Simulation summary

Calculations on Ca<sub>12</sub>Zn<sub>6</sub>Al (Im-3) with r²SCAN yield an interband ε2 (3 eV) of 4.0 and an interband ε2 (5 eV) of 3.1.
With r²SCAN, we obtain for Zr3Mn2Ga (P4/mmm) a mean Bader basin volume (Zr) of 17.5 Å³, a mean Bader basin volume (Mn) of 19.6 Å³ and a mean Bader basin volume (Ga) of 21.3 Å³.
With r2SCAN+rVV10, we obtain for Cs<sub>2</sub>SnICl<sub>3</sub> (I4mm) a distance to the next valence band of 1.94 eV.
Calculations on Li<sub>3</sub>AuHg<sub>2</sub>In<sub>3</sub> (P-62m) with r²SCAN yield a states at the Fermi level per eV per atom of its element (Au 5d) of 0.094, a states at the Fermi level per eV per atom of its element (Hg 5d) of 0.020, a states at the Fermi level per eV per atom of its element (In 5s) of 0.084 and a states at the Fermi level per eV per atom of its element (In 5p) of 0.64.
With r2SCAN+rVV10, we obtain for Y<sub>5</sub>AuSb<sub>2</sub> (Pnma) a field gradient Vzz (Sb) of -5.17 ×10²¹ V/m², a field gradient's asymmetry (Sb) of 0.91, a quadrupole coupling size (Sb) of 67.9 MHz and a highest NQR line (Sb) of 18.2 MHz.
With r2SCAN+rVV10 shifted to the HSE06 gap, we obtain for Cs<sub>2</sub>CuPuBr<sub>6</sub> (C2/m) a refractive index at long wavelengths of 1.80, an electronic permittivity of 3.25, a refractive index at 589 nm of 1.84, a birefringence at long wavelengths of 0.056, a birefringence at 589 nm of 0.073 and a Abbe number of 28.
Calculations on cubic CaO (100)/cubic CsPbF<sub>3</sub> (100) with r2SCAN+rVV10 yield a work of separation of 0.792 J/m², a shortest distance across of 2.30 Å and an interface dipole of -0.604 eV.
With r²SCAN, we obtain for Mg<sub>2</sub>InTaO<sub>6</sub> (R3) a bulk over shear modulus of 1.96, a longitudinal sound speed of 6.60 km/s, a transverse sound speed of 3.64 km/s, a mean sound speed of 4.06 km/s, a Debye temperature of 540 K and a minimum lattice thermal conductivity of 1.5 W/(m K).
Calculations on CuHg2GaTeS3 (Cm) with HSE06 yield a volume of 24 Å³ per atom.
With r2SCAN+rVV10 with HSE06 band edges, we obtain for Pnma GeSe(001) on Pnma YScO3(100) a valence offset (film less substrate) of 3.15 eV and a conduction offset (film less substrate) of -1.82 eV.
With HSE06, we obtain for F on O's site next to a vacancy of O in β-Ga2O3 (C2/m) a metastable transition level above valence band (+3/+2) of 2.87 eV, a metastable transition level below conduction band (+3/+2) of 1.31 eV, a metastable transition level above valence band (+2/+1) of 1.61 eV and a metastable transition level below conduction band (+2/+1) of 2.58 eV.
With HSE06@PBE, we obtain for Ba<sub>2</sub>SrHf<sub>3</sub>O<sub>9</sub> (P4/mmm) (at 4.5 GPa) a computed band gap of 5.4 eV.